According to r2SCAN+rVV10 shifted to the HSE06 gap, orthorhombic CaYAuTe2Se in Cmcm has a long-wavelength index of refraction of 3.07, a high-frequency dielectric constant ε∞ of 9.43, a n(589 nm) of 3.67, a Δn (long-wavelength limit) of 0.165, a birefringence at a wavelength of 589 nm of 0.230 and an absorption threshold for vertical transitions at α = 1 μm⁻¹ of 1.76 eV. At the r2SCAN shifted to the HSE06 gap level, monoclinic CoSbP in P21/c shows a long-wavelength index of refraction of 4.85, a high-frequency dielectric constant ε∞ of 23.5, a n(589 nm) of 5.57, a Δn (long-wavelength limit) of 0.218, a birefringence at a wavelength of 589 nm of 0.401 and an absorption threshold for vertical transitions at α = 1 μm⁻¹ of 1.02 eV. According to r2SCAN+U+rVV10 shifted to the HSE06 gap, monoclinic FeNF2 in C2/m has a long-wavelength index of refraction of 1.44, a high-frequency dielectric constant ε∞ of 2.07, a n(589 nm) of 1.45, a Δn (long-wavelength limit) of 0.110, a birefringence at a wavelength of 589 nm of 0.114 and an Abbe number of 61. According to r2SCAN+U shifted to the HSE06 gap, monoclinic RbCrP2O7 in P21/c has a long-wavelength index of refraction of 1.65, a high-frequency dielectric constant ε∞ of 2.73, a n(589 nm) of 1.67, a Δn (long-wavelength limit) of 0.024, a birefringence at a wavelength of 589 nm of 0.026 and an Abbe number of 55. At the r2SCAN shifted to the HSE06 gap level, triclinic CsMnRu2O8 in P-1 shows a long-wavelength index of refraction of 2.48, a high-frequency dielectric constant ε∞ of 6.14, a n(589 nm) of 3.95, a Δn (long-wavelength limit) of 0.462, a birefringence at a wavelength of 589 nm of 2.448 and an absorption threshold for vertical transitions at α = 1 μm⁻¹ of 1.93 eV. According to r2SCAN shifted to the HSE06 gap, rhombohedral Rb2CoNp3O12 in R-3m has a long-wavelength index of refraction of 2.14, a high-frequency dielectric constant ε∞ of 4.56, a n(589 nm) of 2.23, a Δn (long-wavelength limit) of 0.078, a birefringence at a wavelength of 589 nm of 0.085 and an absorption threshold for vertical transitions at α = 1 μm⁻¹ of 2.76 eV. According to r2SCAN+rVV10 shifted to the HSE06 gap, C8H11Cl2NPtSe in P-1 has a long-wavelength index of refraction of 1.88, a high-frequency dielectric constant ε∞ of 3.55, a n(589 nm) of 1.93, a Δn (long-wavelength limit) of 0.193, a birefringence at a wavelength of 589 nm of 0.218 and an Abbe number of 26. According to r2SCAN+rVV10 shifted to the HSE06 gap, trigonal Nb3I7Cl in P3m1 has a long-wavelength index of refraction of 2.95, a high-frequency dielectric constant ε∞ of 8.70, a n(589 nm) of 3.07, a Δn (long-wavelength limit) of 0.549, a birefringence at a wavelength of 589 nm of 0.417 and an absorption threshold for vertical transitions at α = 1 μm⁻¹ of 1.12 eV.